Mg4P6N12Se (I-43m) was studied in r²SCAN, where its powder d_eff equals 2.25 pm/V, its max. d_SHG (all polarizations parallel) equals 3.08 pm/V, its index of refraction (n) equals 1.937 and its Miller coefficient equals 0.108 pm/V.